First-principles data

With r2SCAN with HSE06 band edges, we obtain for oxygen-site chlorine in Ga₂Ba₄O₇ (space group P2₁/c) (lattice site 4e (0.01, 0.66, 0.18), growth environment where the defect forms most readily) a formation energy with Fermi level at valence band top (charge -1) of 7.09 eV.
Calculations on holes in Ba3CaSn2O6 (space group P-3m1) with r2SCAN with spin–orbit coupling yield a Seebeck coefficient at 300 K (doping 1e+18 per cm³) of 481 μV/K, a Seebeck coefficient at 300 K (doping 1e+19 per cm³) of 286 μV/K, a Seebeck coefficient at 300 K (doping 1e+20 per cm³) of 116 μV/K and a Seebeck coefficient at 300 K (doping 1e+21 per cm³) of 30 μV/K.
With r2SCAN, we obtain for AgSc₅ (space group Cm) a field gradient Vzz (Ag) of -4.48 ×10²¹ V/m² and a field gradient's asymmetry (Ag) of 0.06.
With r2SCAN, we obtain for Cs₅SiBiAs₂ (space group P2₁/m) a density of 4.46 g/cm³, an energy above competing phases of 18 meV/atom and a cohesive energy of 2.33 eV/atom.
With PET-MAD-S 1.6 (machine-learned potential), we obtain for Al₂Ga₂P₃Sb (space group R3m) a lowest optical phonon at the zone centre (negative if imaginary) of 50.94 cm⁻¹.
With GW (G0W0 from r2SCAN), we obtain for K2TeOF4 (space group Cmcm) a computed least direct gap of 8.47 eV, a quasiparticle weight at valence top of 0.79, a quasiparticle weight at conduction bottom of 0.85, a computed band gap with spin-orbit coupling of 8.35 eV and a computed least direct gap with spin-orbit coupling of 8.41 eV.
With r2SCAN shifted to the HSE06 gap, we obtain for NbLuCa₂O₆ (space group P2₁/c) a refractive index at 589 nm (at 55° from c) of 2.06, a refractive index at 589 nm (at 21° from a) of 2.08 and a refractive index at 589 nm (along b) of 2.08.
Calculations on LaMg2CrN4 (space group Pmn21) with r2SCAN yield a mean spins with what they induce (Cr) of 1 μB.
Calculations on ZnCd₄Se₅ (space group R3m) with r2SCAN+rVV10 yield a bulk modulus of 56 GPa.
With r2SCAN, we obtain for PuNi3-type Ni₃Pr a mean Bader basin volume (Pr) of 18.4 Å³ and a mean Bader basin volume (Ni) of 13.8 Å³.
Calculations on InAgBa₄ (space group P4/mmm) with r2SCAN yield a permittivity at 633 nm (ε1) of -3.9 and a permittivity at 633 nm (ε2) of 9.0.
Calculations on FeLiCsCl₄ (space group P1̄) with r2SCAN+U+rVV10 shifted to the HSE06 gap yield a refractive index at long wavelengths of 1.74, an electronic permittivity of 3.03, a refractive index at 589 nm of 1.77, a birefringence at long wavelengths of 0.029, a birefringence at 589 nm of 0.035 and a Abbe number of 38.
Calculations on aluminate sodalite Al₆Cd₄O₁₂S with r2SCAN (remark: signs depend on the cell's orientation) yield a Pockels coefficient (r41) of 1.87 pm/V.
Calculations on monoclinic Tm₂O₃ with r2SCAN yield an electron density of states mass of 1.0 m_e, an effective density of conduction states at 300 K of 2.6e+19 per cm³, a distance to the next conduction band of 0.72 eV, a hole mass of 2.8 m_e, a hole density of states mass of 3.4 m_e and an effective density of valence states at 300 K of 1.6e+20 per cm³.
Calculations on Al4NP2Sb (space group P-4m2) (+1.6% biaxial strain in the (110) plane, other dimensions held) with MACE-MPA-0 (machine-learned potential) yield a lowest optical phonon at the zone centre (negative if imaginary) of 73.35 cm⁻¹.
Calculations on Zn₉Ag₂Ca₃ (space group Immm) with r2SCAN yield a unscreened plasma energy of free electrons of 4.76 eV, a least unscreened plasma energy over polarisations of 4.35 eV, a lowest plasmon of 10.78 eV, a plasmonic quality −ε1/ε2 at 633 nm of 1.1, a sunlight absorbed by an opaque piece of 27 % and a daylight through a 10 nm film of 28 %.